Simulation summary

Compound; Space group; System; Functional; Remark; Result
wurtzite GaN; P63mc; Sn on Ga's site next to a vacancy of Ga; DFT-HSE06; -; "binding energy (positive if they attract) (Sn_Ga(+1) + v_Ga(0) → Sn_Ga–v_Ga(+1)) 0.33 eV; binding energy (positive if they attract) (Sn_Ga(+1) + v_Ga(-1) → Sn_Ga–v_Ga(0)) 0.87 eV; binding energy (positive if they attract) (Sn_Ga(+1) + v_Ga(-2) → Sn_Ga–v_Ga(-1)) 1.17 eV; binding energy (positive if they attract) (Sn_Ga(+1) + v_Ga(-3) → Sn_Ga–v_Ga(-2)) 1.47 eV"
ordered In₀.₂₅Ga₀.₂₅Al₀.₅P; Cm, no. 8; (001) in-plane biaxial strain of -1.5%; DFT-PBEsol; -; "lowest optical phonon at the zone centre (negative if imaginary) 61.39 cm⁻¹; mean electronic relative permittivity 9.451; long-wavelength refractive index (mean over directions) 3.074"
Au₄Mg₄Ba; P4₂/nmc, no. 137; -; DFT-r2SCAN; -; resistivity times mean free path along worst axis 19.7 ×10⁻¹⁶ Ω m²
In₂NbTi; P4/mmm, no. 123; -; DFT-r2SCAN; -; "nearest neighbours (In–In) 2.95 Å; nearest neighbours (Ti–Nb) 2.95 Å"
Ti₃AgS₆; P-31c, no. 163; -; DFT-r2SCAN; -; "plasma energy (a) 2.6 eV; plasma energy (c) 1.2 eV"
molybdenum(IV) telluride (MoTe₂); Cmce, no. 64; -; r²SCAN+rVV10; -; "field gradient Vzz (Mo) -7.09 ×10²¹ V/m²; field gradient's asymmetry (Mo) 0.04; quadrupole coupling size (Mo) 3.77 MHz; highest NQR line (Mo) 1.13 MHz"
WFeCl₇; P1, no. 1; -; rev-vdW-DF2; -; energy of formation -0.9 eV/atom
CoNbGe; P6₃mc, no. 186; -; DFT-HSE06; -; "elastic constant C33 259.5 GPa; elastic constant C44 112.4 GPa; Poisson's ratio (Hill average) 0.271; longitudinal speed of sound in a polycrystal 6.181 km/s; transverse speed of sound in a polycrystal 3.465 km/s; elastic Debye temperature 473.6 K"
Pt₂CoCs₂Se₄; Fmmm, no. 69; -; r²SCAN+rVV10 shifted to the HSE06 gap; -; "calculated onset above band gap 0.13 eV; onset of direct absorption at 10 per μm 2.62 eV; direct absorption at 589 nm 2.1 per μm; efficiency of an ideal solar cell 0.5 μm thick by direct absorption 20.5 %"
Sr2InNbO6; P21/c; O vacancy, site 4e at 0.26 0.73 0.46; r²SCAN with HSE06 band edges; -; "transition level above valence band (+2/+1) 3.18 eV; transition level below conduction band (+2/+1) 2.10 eV; transition level above valence band (+1/0) 3.19 eV; transition level below conduction band (+1/0) 2.09 eV; transition level above valence band (0/-1) 4.51 eV; transition level below conduction band (0/-1) 0.77 eV"
Be2Si2AsP3; C2; Nb on Si's site, in the growth that favours it most; r²SCAN with HSE06 band edges; -; "formation energy with Fermi level at valence band top (charge +1) 2.01 eV; formation energy with Fermi level at valence band top (charge 0) 2.65 eV; formation energy with Fermi level at valence band top (charge -1) 4.10 eV; formation energy with Fermi level at valence band top (charge -2) 6.68 eV"
ErCu6Al6; Immm; -; r²SCAN, at 300 K with vibrations; -; volume at 300 K with vibrations by r2SCAN 14.35 Å³ per atom
C3H2N2O3; P21/c; -; r²SCAN+rVV10; -; "mean Bader charge (C) 1.73 e; mean Bader charge (H) 0.55 e; mean Bader charge (O) -1.21 e; mean Bader charge (N) -1.33 e"
AlIn₂Ca₄; R-3m, no. 166; -; DFT-r2SCAN; -; bulk modulus 31 GPa
ordered Cd₀.₅Zn₀.₅Te; R3m, no. 160; point defect Li_{Zn}; DD-RSH-CAM; -; "transition level above valence band (0/-1) 0.06 eV; transition level below conduction band (0/-1) 2.05 eV"
GaAg₄La₅; P4/mmm, no. 123; -; DFT-r2SCAN; -; spin polarisation at Fermi level 11 %
AgCuLa₂As₂O₂; P-4m2, no. 115; -; DFT-r2SCAN; -; "field gradient Vzz (La) 9.74 ×10²¹ V/m²; field gradient's asymmetry (La) 0.01; quadrupole coupling size (La) 48.5 MHz; highest NQR line (La) 10.4 MHz; field gradient Vzz (Cu) 0.95 ×10²¹ V/m²; field gradient's asymmetry (Cu) 0.00"
Hf–Al–O glass (26.4 at.% Hf, 8.3 at.% Al and 65.3 at.% O); -; -; r²SCAN+rVV10; a learned potential made the glass; "harmonic heat capacity (500 K) 0.366 J/(g K); harmonic heat capacity (600 K) 0.380 J/(g K)"
AlVO3; P21/m; at 600 K; r²SCAN+U; -; "cubic forces at classical thermal displacements percent of harmonic 19; four phonon percent of heat carrying phonons scattering 5; tunnelling percent of conductivity 6"
C-type yttrium sesquioxide; -; (Ca_{Y}–F_{O}) defect complex; DFT-HSE06; -; "binding energy (positive if they attract) (Fermi level at mid-gap) 0.54 eV; binding energy (positive if they attract) (between neutral defects) 5.02 eV"
ordered In₀.₅Ga₀.₂₅Al₀.₂₅Sb; P-4m2, no. 115; -; DFT-r2SCAN; without LO-TO splitting; top optical phonon 315 cm-1
AuTa; P4/nmm, no. 129; +2.4% strain applied along the [100] axis; DFT-HSE06; -; lowest optical phonon at the zone centre (negative if imaginary) 39.48 cm⁻¹
C₁₈H₁₄N₄O₆Zn; P-1, no. 2; -; DFT-r2SCAN; -; r2SCAN gap without the coupling 1.47 eV
PtPd₃Ti₄Ge₄; P-43m, no. 215; -; PET-OMat-S (machine-learned potential); -; volume 18 Å³/atom
SrLiAs; P6₃/mmc, no. 194; -; PET-OMat-S (machine-learned potential); -; bulk modulus 39 GPa
PaP2; P4/nmm; -; DFT-r2SCAN; -; "reflectance (450 nm) 56 %; reflectance (550 nm) 53 %; reflectance (633 nm) 51 %; reflectance (650 nm) 50 %"
Mo₃O₈; P2₁/m, no. 11; -; r²SCAN+U; -; bulk modulus 113 GPa
CuBa₂O₂Br; R-3m, no. 166; -; r²SCAN+rVV10; -; bulk modulus 48 GPa
NbNiSr₂O₆; I4/m, no. 87; -; DFT-r2SCAN; the magnetic order is undecided; "largest atomic moment 0.94 μB; magnetisation 0.10 T; size of the spin polarisation at Fermi level 100 %; lead of parallel spins over the best other order 0.0 meV per magnetic atom"
RhMgLa₂O₆; P2₁/c, no. 14; -; DFT-HSE06; -; "hole mass in the heaviest direction 18 m_e; hole density of states mass 4.6 m_e; effective density of valence states at 300 K 2.5e+20 per cm³"
CuPdTa; P-6m2, no. 187; lattice parameters set to TaNiCu values; DFT-PBEsol; -; "resistivity times mean free path, ρλ (in the basal plane) 8.869 10⁻¹⁶ Ω m²; resistivity times mean free path, ρλ (along c) 5.632 10⁻¹⁶ Ω m²"
C₁₀H₅ClF₂P₂OS; P-1, no. 2; -; HSE06+D3(BJ); -; calculated smallest direct gap 3.039 eV